Calculated properties

| crystal | space group | theory | volume of the conventional unit cell [Å³] | number of atoms in the cell | volume per atom [Å³] |
|---|---|---|---|---|---|
| osarsite (OsAsS) | P21/c | r2SCAN | 199.2 | 12 | 16.60 |